TiSnO4 (titanium tin oxide) (space group Cmmm, no. 65), Cr dopant on a Ti site by r2SCAN, against HSE06's band edges -> EC − ED 2.34 eV, energy of the defect's acceptor level (E_VBM = 0) 1.74 eV, distance of the deepest charge transition level from the closer band edge 1.67 eV
Ag3AsS4 (space group Pmn21), interstitial Zn by r2SCAN, against HSE06's band edges -> EC − ED 0.75 eV, distance of the deepest charge transition level from the closer band edge 0.75 eV
wurtzite zinc monoselenide, P dopant on a Se site by r2SCAN, against HSE06's band edges -> EC − ED 2.25 eV
Sr4Ti3O10 (strontium titanium oxide) (space group I4/mmm, no. 139), Al dopant on a Ti site by r2SCAN, against HSE06's band edges -> EC − ED 2.87 eV, energy of the defect's acceptor level (E_VBM = 0) 0.59 eV, distance of the deepest charge transition level from the closer band edge 0.59 eV, defect emission peak energy 1.60 eV, classical carrier capture barrier ΔEb 0.54 eV
LiAgBeGeS4 (space group I-4), Ga on Ge's site by r2SCAN, against HSE06's band edges -> EC − ED 3.06 eV, acceptor transition level of the dopant relative to the valence-band maximum 0.22 eV, distance of the deepest charge transition level from the closer band edge 0.22 eV
wurtzite ZnS (space group P63mc), Fe on Zn's site by r2SCAN, against HSE06's band edges -> EC − ED 2.35 eV, energy of the defect's acceptor level (E_VBM = 0) 2.90 eV, distance of the deepest charge transition level from the closer band edge 1.09 eV
PrTeI (space group Pmmn, no. 59), Si interstitial defect by r2SCAN+rVV10, against HSE06's band edges (remark: 4f levels left out) -> EC − ED 0.51 eV, distance of the deepest charge transition level from the closer band edge 0.51 eV
InSiTe3 (space group P-31m, no. 162), Mg interstitial defect by a hydrogen-like model (on r2SCAN+rVV10's band mass) (remark: a hydrogen-like estimate) -> EC − ED 0.02 eV, distance of the deepest charge transition level from the closer band edge 0.06 eV